Computed values

Ti₂AgGa in #225 | GGA-PBEsol | frequency of the lowest Γ-point optical mode (negative values denote imaginary frequencies) 119.8 1/cm
CsCeF₅ in #14, (101̄) slab, outermost layer 3 F, subsurface 2 F, F, CsCeF₃, Cs₂Ce₂F₂, CsCeF₃, F, 2 F and 2 F, from the bulk band edges | r²SCAN | conduction band minimum below the vacuum level 5.86 eV